First-principles data

1. delta′-SrSiO3, silicon self-interstitial: r2SCAN with HSE06 band edges zero phonon line (hole capture at charge +1) 4.31 eV, relaxation energy (hole capture at charge +1) 1.53 eV, mean phonon energy (hole capture at charge +1) 60 meV, classical barrier to nonradiative capture (hole capture at charge +1) 1.27 eV, emission peak if radiative (hole capture at charge +1) 2.79 eV, emission width at 300 K (hole capture at charge +1) 0.79 eV
2. Pa1 Rb1 S3 (Pm-3m), phosphorus atom occupying a sulfur lattice site: r2SCAN+rVV10 with HSE06 band edges zero phonon line (electron capture at charge 0) 1.27 eV, relaxation energy (electron capture at charge 0) 0.40 eV, mean phonon energy (electron capture at charge 0) 26 meV, lower bound on the Huang Rhys factor (electron capture at charge 0) 15.4, classical barrier to nonradiative capture (electron capture at charge 0) 0.47 eV, emission peak if radiative (electron capture at charge 0) 0.87 eV
3. C12H6Li2O4 (P21/c), O vacancy, site 4e at 0.1 0.67 0.57: r2SCAN+rVV10 with HSE06 band edges zero phonon line (electron capture at charge +1) 1.77 eV, relaxation energy (electron capture at charge +1) 1.05 eV, mean phonon energy (electron capture at charge +1) 74 meV, lower bound on the Huang Rhys factor (electron capture at charge +1) 14.1, classical barrier to nonradiative capture (electron capture at charge +1) 0.12 eV, emission peak if radiative (electron capture at charge +1) 0.72 eV
4. Ca2 Ge1 O4 (Pnma), antimony atom occupying a germanium lattice site: HSE06 zero phonon line (hole capture at charge 0) 3.59 eV, relaxation energy (hole capture at charge 0) 1.67 eV, mean phonon energy (hole capture at charge 0) 58 meV, lower bound on the Huang Rhys factor (hole capture at charge 0) 28.7, classical barrier to nonradiative capture (hole capture at charge 0) 0.55 eV, emission peak if radiative (hole capture at charge 0) 1.92 eV
5. In6 O12 W1 (R-3), fluorine atom occupying an oxygen lattice site, 18f site at (0.02, 0.18, 0.88): r2SCAN with HSE06 band edges (remark: further charges may be stable) zero phonon line (hole capture at charge 0) 3.49 eV, relaxation energy (hole capture at charge 0) 1.03 eV, mean phonon energy (hole capture at charge 0) 67 meV, lower bound on the Huang Rhys factor (hole capture at charge 0) 15.5, classical barrier to nonradiative capture (hole capture at charge 0) 1.46 eV, emission peak if radiative (hole capture at charge 0) 2.46 eV
6. rutile SnO2 (P42/mnm), B on Sn's site: r2SCAN with HSE06 band edges zero phonon line (electron capture at charge 0) 1.26 eV, relaxation energy (electron capture at charge 0) 0.79 eV, mean phonon energy (electron capture at charge 0) 64 meV, lower bound on the Huang Rhys factor (electron capture at charge 0) 12.4, classical barrier to nonradiative capture (electron capture at charge 0) 0.07 eV
7. C1 N4 Si2 (Aea2), aluminum atom occupying a carbon lattice site: HSE06 (remark: further charges may be stable) zero phonon line (electron capture at charge 0) 3.64 eV, relaxation energy (electron capture at charge 0) 1.06 eV, mean phonon energy (electron capture at charge 0) 80 meV, classical barrier to nonradiative capture (electron capture at charge 0) 1.56 eV, emission peak if radiative (electron capture at charge 0) 2.57 eV, emission width at 300 K (electron capture at charge 0) 0.72 eV
8. molybdenite (MoS2) (P6_3/mmc), chlorine atom occupying a sulfur lattice site: HSE06 zero phonon line (hole capture at charge 0) 0.87 eV, relaxation energy (hole capture at charge 0) 0.29 eV, mean phonon energy (hole capture at charge 0) 28 meV, lower bound on the Huang Rhys factor (hole capture at charge 0) 10.2, classical barrier to nonradiative capture (hole capture at charge 0) 0.29 eV, emission peak if radiative (hole capture at charge 0) 0.58 eV
9. Mo3 O12 Y2 (P-42_1m), molybdenum antisite on the yttrium site: r2SCAN with HSE06 band edges zero phonon line (electron capture at charge +2) 3.03 eV, relaxation energy (electron capture at charge +2) 0.66 eV, mean phonon energy (electron capture at charge +2) 96 meV, lower bound on the Huang Rhys factor (electron capture at charge +2) 6.9, classical barrier to nonradiative capture (electron capture at charge +2) 2.10 eV, emission peak if radiative (electron capture at charge +2) 2.37 eV
10. B5 O12 Tm3 (Pmna), zirconium atom occupying a thulium lattice site, Wyckoff position 4e at (0.13, 0, 0): r2SCAN with HSE06 band edges zero phonon line (hole capture at charge 0) 4.91 eV, relaxation energy (hole capture at charge 0) 0.95 eV, mean phonon energy (hole capture at charge 0) 96 meV, lower bound on the Huang Rhys factor (hole capture at charge 0) 10.0, classical barrier to nonradiative capture (hole capture at charge 0) 4.12 eV, emission peak if radiative (hole capture at charge 0) 3.96 eV
11. Ge1 O6 Si2 (C2/c), nitrogen atom occupying an oxygen lattice site, 8f site at (0.11, 0.3, 0.15): r2SCAN with HSE06 band edges (remark: further charges may be stable) zero phonon line (hole capture at charge -1) 3.56 eV, relaxation energy (hole capture at charge -1) 1.17 eV, mean phonon energy (hole capture at charge -1) 91 meV, lower bound on the Huang Rhys factor (hole capture at charge -1) 12.9, classical barrier to nonradiative capture (hole capture at charge -1) 1.22 eV, emission peak if radiative (hole capture at charge -1) 2.39 eV
12. Cd1 Ga1 P1 S1 (R3m), gallium monovacancy: r2SCAN with HSE06 band edges zero phonon line (hole capture at charge -2) 1.06 eV
13. Ba1 Nb1 O6 Sb1 (P-31c), tungsten atom occupying an antimony lattice site: r2SCAN with HSE06 band edges (remark: further charges may be stable) zero phonon line (hole capture at charge 0) 3.34 eV, relaxation energy (hole capture at charge 0) 0.96 eV, mean phonon energy (hole capture at charge 0) 75 meV, emission peak if radiative (hole capture at charge 0) 2.38 eV, emission width at 300 K (hole capture at charge 0) 0.67 eV
14. fergusonite YNbO4 (C2/c), iron atom occupying a niobium lattice site: r2SCAN with HSE06 band edges zero phonon line (electron capture at charge -1) 3.14 eV, relaxation energy (electron capture at charge -1) 1.32 eV, mean phonon energy (electron capture at charge -1) 70 meV, lower bound on the Huang Rhys factor (electron capture at charge -1) 19.1, classical barrier to nonradiative capture (electron capture at charge -1) 0.62 eV, emission peak if radiative (electron capture at charge -1) 1.81 eV
15. Ba4 Ga2 O7 (P2_1/c), magnesium atom occupying a gallium lattice site, Wyckoff position 4e at (0.07, 0.07, 0.2): r2SCAN with HSE06 band edges zero phonon line (electron capture at charge 0) 3.83 eV, relaxation energy (electron capture at charge 0) 1.39 eV, mean phonon energy (electron capture at charge 0) 45 meV, lower bound on the Huang Rhys factor (electron capture at charge 0) 30.9, classical barrier to nonradiative capture (electron capture at charge 0) 1.07 eV, emission peak if radiative (electron capture at charge 0) 2.44 eV
16. kotoite-type Mg3(BO3)2, silicon atom occupying a boron lattice site: r2SCAN with HSE06 band edges zero phonon line (hole capture at charge -1) 5.07 eV, relaxation energy (hole capture at charge -1) 2.06 eV, mean phonon energy (hole capture at charge -1) 89 meV, classical barrier to nonradiative capture (hole capture at charge -1) 1.10 eV, emission peak if radiative (hole capture at charge -1) 3.01 eV, emission width at 300 K (hole capture at charge -1) 1.04 eV
17. F5 Hf1 Rb1 (Cmce), tantalum atom occupying a hafnium lattice site: r2SCAN with HSE06 band edges zero phonon line (hole capture at charge 0) 6.37 eV, relaxation energy (hole capture at charge 0) 1.71 eV, mean phonon energy (hole capture at charge 0) 57 meV, lower bound on the Huang Rhys factor (hole capture at charge 0) 29.8, classical barrier to nonradiative capture (hole capture at charge 0) 3.17 eV, emission peak if radiative (hole capture at charge 0) 4.66 eV
18. In1 Na3 Se6 Tm2 (C2/m), hydrogen interstitial: r2SCAN+rVV10 with HSE06 band edges zero phonon line (hole capture at charge -1) 1.51 eV
19. ordered PbZr0.75Ti0.25O3 (P1), lead antisite on the zirconium site, Wyckoff position 1a (0.64, 0.69, 0.88): r2SCAN with HSE06 band edges zero phonon line (electron capture at charge -1) 2.11 eV, relaxation energy (electron capture at charge -1) 1.03 eV, mean phonon energy (electron capture at charge -1) 65 meV, lower bound on the Huang Rhys factor (electron capture at charge -1) 15.9, classical barrier to nonradiative capture (electron capture at charge -1) 0.29 eV, emission peak if radiative (electron capture at charge -1) 1.08 eV
20. huntite-type NdGa3(BO3)4, gallium antisite on the neodymium site: r2SCAN with HSE06 band edges (remark: further charges may be stable) zero phonon line (hole capture at charge -2) 4.38 eV, relaxation energy (hole capture at charge -2) 1.54 eV, mean phonon energy (hole capture at charge -2) 62 meV, lower bound on the Huang Rhys factor (hole capture at charge -2) 24.7, emission peak if radiative (hole capture at charge -2) 2.84 eV
21. fluorite-type BaF2, barium monovacancy: r2SCAN with HSE06 band edges (remark: further charges may be stable) zero phonon line (electron capture at charge -1) 5.78 eV, relaxation energy (electron capture at charge -1) 3.46 eV, mean phonon energy (electron capture at charge -1) 32 meV, lower bound on the Huang Rhys factor (electron capture at charge -1) 109.0, classical barrier to nonradiative capture (electron capture at charge -1) 0.39 eV, emission peak if radiative (electron capture at charge -1) 2.32 eV
22. Cd2 Mg1 S1 Se2 (Cmc2_1), magnesium monovacancy: r2SCAN+rVV10 with HSE06 band edges zero phonon line (electron capture at charge -1) 1.11 eV, relaxation energy (electron capture at charge -1) 0.47 eV, mean phonon energy (electron capture at charge -1) 15 meV, lower bound on the Huang Rhys factor (electron capture at charge -1) 30.6, classical barrier to nonradiative capture (electron capture at charge -1) 0.21 eV, emission peak if radiative (electron capture at charge -1) 0.64 eV
23. Sr2CoTaO6 (Fm-3m), Ti on Ta's site: r2SCAN with HSE06 band edges (remark: further charges may be stable) zero phonon line (electron capture at charge 0) 3.40 eV, relaxation energy (electron capture at charge 0) 0.49 eV, mean phonon energy (electron capture at charge 0) 79 meV, lower bound on the Huang Rhys factor (electron capture at charge 0) 6.1, classical barrier to nonradiative capture (electron capture at charge 0) 4.38 eV, emission peak if radiative (electron capture at charge 0) 2.92 eV
24. AlSb (F-43m), Al on Sb's site: r2SCAN+rVV10 with HSE06 band edges (remark: further charges may be stable) zero phonon line (hole capture at charge -2) 0.98 eV, relaxation energy (hole capture at charge -2) 0.18 eV, mean phonon energy (hole capture at charge -2) 32 meV, lower bound on the Huang Rhys factor (hole capture at charge -2) 5.6, classical barrier to nonradiative capture (hole capture at charge -2) 0.89 eV, emission peak if radiative (hole capture at charge -2) 0.80 eV